Calculated properties

Within r2SCAN+U, Ba3Mn2O8 (barium hypomanganate) (R-3m) is found to have a heat capacity Cv at 50 K of 74 J/(mol K), a heat capacity Cv at 100 K of 148 J/(mol K), a heat capacity Cv at 200 K of 221 J/(mol K), a heat capacity Cv at 298 K of 257 J/(mol K), a heat capacity Cv at 600 K of 302 J/(mol K) and a heat capacity Cv at 1000 K of 316 J/(mol K). Within r²SCAN, InSr (Cmcm) is found to have a ΔE_hull of 0.0 meV/atom, an atomization energy per atom of 2.66 eV atom⁻¹, a DOS(EF) of 0.47 per eV per atom, a bare electronic specific heat coefficient γ of 2.22 mJ/(mol K²) and a crystal density of 4.75 g cm⁻³.